DFT results

With r2SCAN, we obtain for the 189Os Mössbauer parameters of C14 Os2Pr a mean isomer shift δ (vs. ¹⁸⁹Ir source) of -1.32 mm/s.